Calculated properties

| formula | space group | case | functional | result |
|---|---|---|---|---|
| cubic NbFeIrAl | F-43m | - | DFT-r2SCAN | imaginary part of the dielectric constant due to interband transitions at 3 eV 26; imaginary part of the dielectric constant due to interband transitions at 5 eV 13 |
| tetragonal Na₂LiBe₂F₇ | P-42₁m | - | DFT-r2SCAN | distance to the convex hull 4 meV/atom; atomisation energy per atom 4.77 eV per atom; D_calc 2.49 g/cc |
| rhombohedral CsAg₂InBr₆ | R3 | - | DFT-HSE06 | computed direct gap E_g^dir 2.31 eV; computed E_g^SOC 2.18 eV |
| rhombohedral RuCu₃Al₃ | R3m | +1% [11-20] uniaxial strain | AM05 | electronic density of states near the Fermi level (within about 0.2 eV) 0.546 states/eV per atom |